Computed values

- trigonal ZnAt2 (P-3m1, #164): r2SCAN+D3(BJ) unit cell volume (3 atoms) 104.8 Å³
- monoclinic LuNbS4 (P2/c, #13): PET-MAD-S 1.6 (machine-learned potential) cell volume V 253.5 Å³, number of formula units Z 2
- monoclinic BiIn2SbTe6 (Pm, #6): rev-vdW-DF2 volume of the unit cell (Z = 1) 325.2 Å³, volume per atom 32.52 Å³
- tetragonal RuPtAl2 (P4/mmm, #123): r2SCAN meta-GGA unit-cell volume (Z = 1) 54.40 Å³
- hexagonal ScPd2Al3 (P6/mmm, #191): r2SCAN meta-GGA volume of the unit cell (6 atoms) 99.54 Å³
- rhombohedral Mg3H4O (R-3m, #166): r2SCAN+rVV10 cell volume (hexagonal axes, 48 atoms) 498.7 Å³, volume per atom 10.39 Å³
- hexagonal Sr4Mg3F14 (P-62m, #189): r2SCAN meta-GGA cell volume V (21 atoms) 276.6 Å³
- rhombohedral Mg2Pd3Si (R-3m, #166): HSE06 hybrid DFT unit cell volume (hexagonal axes) 288.0 Å³, number of formula units Z 3, volume per atom 16.00 Å³
- wurtzite ZnO: PBEsol+D3(BJ) unit cell volume 46.36 Å³, number of atoms in the cell 4
- YC3O6H3 (R3m): PET-OMat-S (machine-learned potential) volume of the unit cell (hexagonal axes, Z = 3) 381.7 Å³, volume per atom 9.788 Å³
- trigonal Ti3V3Al2C4 (P-3m1, #164): r2SCAN+SOC cell volume V 141.1 Å³, number of formula units Z 1
- CsCl-type AuZn: DFT-LDA volume of the conventional unit cell (2 atoms) 29.82 Å³